Computed values

Q: What does HSE give for GaSbTeSe glass (atomic ratio Ga:Sb:Te:Se = 10:14:59.3:16.7) (remark: a learned potential made the glass)?
A: The calculated band gap excluding tail states is 1.256 eV.

Q: What does HSE give for GeSiS glass (atomic ratio Ge:Si:S = 18:15:67) (remark: a learned potential made the glass)?
A: The calculated band gap excluding tail states is 3.29 eV.

Task: estimate the r2SCAN+D3 result for amorphous As26Se74 (remark: a learned potential made the glass).
Answer: calculated band gap excluding tail states 1.562 eV

Q: What does HSE give for amorphous Ge29As24Se34.8S12.2 (remark: a learned potential made the glass)?
A: The calculated band gap excluding tail states is 1.970 eV.